PET-OMat-S (machine-learned potential) gives hcp Sc in P6_3/mmc, hexagonal a volume of the conventional unit cell of 49.34 Å³ and a number of atoms in the cell of 2.
LDA gives K2Mg(CO3)2 in R-3m, rhombohedral a cell volume (hexagonal axes, 33 atoms) of 370.9 Å³ and a volume per atom of 11.24 Å³.
r²SCAN predicts that Ir2BiSbP2 in P2_1, monoclinic has a unit-cell volume (12 atoms) of 231.2 Å³.
r2SCAN+U gives VB2O4 in Cc, monoclinic a conventional cell volume (84 atoms) of 796.3 Å³ and a volume per atom of 9.480 Å³.
r²SCAN predicts that ZrMo6P4 in P-6m2, hexagonal has a unit cell volume (11 atoms) of 163.1 Å³.
MS2 gives TiNbAl in P6_3/mmc, hexagonal a unit-cell volume of 99.53 Å³, a number of atoms in the cell of 6 and a volume per atom of 16.59 Å³.
PET-OMat-S (machine-learned potential) gives Si3GeO8 in Pmmm, orthorhombic a volume of the conventional unit cell (12 atoms) of 101.6 Å³.
TM gives AlB4N5 in I-4m2, tetragonal a cell volume V of 133.7 Å³ and a number of atoms in the cell of 20.
GGA-PBEsol gives cubic GeTe in Fm-3m, cubic a unit cell volume of 206.2 Å³ and a number of formula units Z of 4.
EAM (force field) predicts that Ta5Mo3 in P4/mmm, tetragonal has a unit cell volume of 136.3 Å³ and a number of formula units Z of 1.
r²SCAN predicts that perovskite SrTaO2N has a cell volume V (Z = 4) of 258.8 Å³.
r2SCAN+rVV10+SOC predicts that Si5Ge3Sn2 in R3m, rhombohedral has a volume of the conventional unit cell (hexagonal axes) of 702.3 Å³ and a number of formula units Z of 3.
r²SCAN gives L21 Au2ZrIn a volume of the conventional unit cell of 310.2 Å³ and a number of formula units Z of 4.
vdW-DF-cx predicts that Sn4CdS3Se2 in I4mm, tetragonal has a volume of the unit cell (20 atoms) of 495.5 Å³.
GGA-PBEsol predicts that CdZnSi2SbP3 in P1, triclinic has a unit-cell volume of 173.3 Å³ and a number of atoms in the cell of 8.
LDA predicts that Cd2GeSiO6 in R3 has a unit cell volume (hexagonal axes, 30 atoms) of 318.4 Å³.